SrTiO3(110) grown on GaAs(110)
functional: r2SCAN+rVV10
ideal work of separation: 1.21 J/m^2
smallest cross-interface atomic separation: 1.96 Å
interfacial dipole: -1.42 eV

P63/mmc MoS2(0001) on P-6m2 GaSe(0001)
functional: r2SCAN+rVV10
ideal work of separation: 0.25 J/m^2
smallest cross-interface atomic separation: 3.54 Å
interfacial dipole: 0.10 eV

Os(0001) on ZrO2(111) (baddeleyite structure)
functional: r2SCAN+rVV10
remark: this method failed a lab check: a work of adhesion's change between two substrates
ideal work of separation: 1.57 J/m^2
work of adhesion (lesser of the work of separation and twice the metal surface energy): 1.57 J/m^2
contact angle (CA): 125 °

ZnAl2O4(110) grown on MgAl2O4(110)
functional: r2SCAN+rVV10
ideal work of separation: 4.82 J/m^2
smallest cross-interface atomic separation: 1.91 Å
interfacial dipole: 1.07 eV

Au(110) grown on KNdS2(10-14)
functional: r2SCAN+rVV10
remark: this method failed a lab check: work of separation
ideal work of separation: 1.28 J/m^2

TiN(100) grown on Rb2S3(010)
functional: r2SCAN+rVV10
remark: this method failed a lab check: work of separation
ideal work of separation: 0.872 J/m^2

Cu2CdSiTe4(110) grown on Sr2SnS4(100)
functional: r2SCAN+rVV10
ideal work of separation: 0.650 J/m^2
smallest cross-interface atomic separation: 2.19 Å
interfacial dipole: 0.830 eV

GeSb2Te4(0001) grown on PbS(111)
functional: r2SCAN+rVV10
ideal work of separation: 0.323 J/m^2
smallest cross-interface atomic separation: 3.50 Å

Cs2PtC2(10-10) grown on hexagonal GaN(11-20)
functional: r2SCAN+rVV10
ideal work of separation: 0.32 J/m^2
smallest cross-interface atomic separation: 3.34 Å
interfacial dipole: -1.44 eV

Cr(110) on NbC(001) (rock salt structure)
functional: r2SCAN+rVV10
ideal work of separation: 3.22 J/m^2
work of adhesion (lesser of the work of separation and twice the metal surface energy): 3.22 J/m^2
contact angle (CA): 88.5 °
interfacial distance: 1.57 Å

CsN3(101) grown on ZnGeN2(100)
functional: r2SCAN+rVV10
ideal work of separation: 0.73 J/m^2
smallest cross-interface atomic separation: 1.97 Å
interfacial dipole: -0.83 eV

AgMg(110) on top of Ta2B(101)
functional: r2SCAN+rVV10
ideal work of separation: 2.82 J/m^2
work of adhesion (lesser of the work of separation and twice the metal surface energy): 2.18 J/m^2
contact angle (CA): 0 °
interfacial distance: 2.07 Å

Ni2Ge(001) grown on TiSe2(0001)
functional: r2SCAN+rVV10
ideal work of separation: 1.49 J/m^2
smallest cross-interface atomic separation: 2.21 Å
contact potential: -0.71 eV

Pnma Ni2Si(001) on Fd-3m LaPt2(111)
functional: r2SCAN+rVV10
ideal work of separation: 3.25 J/m^2
smallest cross-interface atomic separation: 2.42 Å
contact potential: 1.16 eV

Ag(100) grown on BaO(100), lattice match 2
functional: r2SCAN+rVV10
remark: this method failed a lab check: work of separation
ideal work of separation: 0.729 J/m^2

Ir3Si4(100) grown on GeS(100)
functional: r2SCAN+rVV10
remark: this method failed a lab check: work of separation
ideal work of separation: 1.38 J/m^2

hexagonal MoTe2(0001) grown on YNiSb(110)
functional: r2SCAN+rVV10
ideal work of separation: 0.78 J/m^2
smallest cross-interface atomic separation: 2.51 Å
interfacial dipole: 0.64 eV

WB(001) grown on TaC(100)
functional: r2SCAN+rVV10
ideal work of separation: 4.20 J/m^2
smallest cross-interface atomic separation: 2.18 Å
contact potential: 1.00 eV

Ag2O3(010) grown on MgAs4(101)
functional: r2SCAN+rVV10
ideal work of separation: 4.70 J/m^2
smallest cross-interface atomic separation: 1.67 Å
interfacial dipole: 1.50 eV

P6/mmm NbAu2(10-11) on Pbam Ti9Se2(010)
functional: r2SCAN+rVV10
ideal work of separation: 2.45 J/m^2
smallest cross-interface atomic separation: 2.55 Å
contact potential: 0.685 eV

Pm-3n Nb3Au(100) on P41212 TeO2(100)
functional: r2SCAN+rVV10
remark: this method failed a lab check: work of separation
ideal work of separation: 4.12 J/m^2

P63/mmc AuSn(0001) on Fdd2 Au2O3(010), fit 2
functional: r2SCAN+rVV10
remark: this method failed a lab check: work of separation
ideal work of separation: 2.62 J/m^2

P63/mmc MoS2(0001) on P63/mmc MoTe2(0001)
functional: r2SCAN+rVV10
ideal work of separation: 0.326 J/m^2
smallest cross-interface atomic separation: 3.64 Å
interfacial dipole: 0.103 eV

Ni3P(100) grown on TiN(100), lattice match 2
functional: r2SCAN+rVV10
ideal work of separation: 2.61 J/m^2
smallest cross-interface atomic separation: 1.88 Å
contact potential: 2.04 eV

ThP(100) grown on AlInAs2(001) [zincblende (100)]
functional: r2SCAN+rVV10
remark: this method failed a lab check: work of separation
ideal work of separation: 1.36 J/m^2

Sr3SnO(110) grown on cubic BN(110)
functional: r2SCAN+rVV10
remark: this method failed a lab check: work of separation
ideal work of separation: 0.710 J/m^2

RuAl(100) grown on ZnSnO3(11-20)
functional: r2SCAN+rVV10
remark: this method failed a lab check: work of separation
ideal work of separation: 2.82 J/m^2

TiS3(001) grown on Sc2O3(110)
functional: r2SCAN+rVV10
ideal work of separation: 0.533 J/m^2
smallest cross-interface atomic separation: 2.80 Å
interfacial dipole: -0.121 eV

Au(111) on top of SrO-ended SrTiO3(001)
functional: r2SCAN+rVV10
remark: this method failed a lab check: a work of adhesion's change between two substrates
ideal work of separation: 0.77 J/m^2
work of adhesion (lesser of the work of separation and twice the metal surface energy): 0.77 J/m^2
contact angle (CA): 112 °

P6/mmm YSi2(10-10) on Fm-3m TaC(100)
functional: r2SCAN+rVV10
ideal work of separation: 1.47 J/m^2
smallest cross-interface atomic separation: 1.87 Å
contact potential: 1.00 eV

PtS(112) grown on KNO3(11-20)
functional: r2SCAN+rVV10
ideal work of separation: 0.589 J/m^2
smallest cross-interface atomic separation: 2.18 Å
interfacial dipole: 1.84 eV

bilayer CoNiS4
functional: r2SCAN+rVV10
remark: this method failed a lab check: work of separation
W_sep: 0.934 J/m^2